Simulation summary

At the r2SCAN level, La₂Ni₄AlSi (lanthanum nickel aluminum silicide) (P3̄m1) shows a width of the hyperbolic region of 0.00 eV and an average interband dielectric loss factor ε″ over the 800–2500 nm band of 27.